Calculated properties

Crystal; Space group; Theory; Calculated smallest valence-to-conduction band gap at the same k-point [eV]
Ca2SnTiO6; Amm2; LAK; 4.089
GaB2P3; I-4m2, no. 119; MS2; 0.976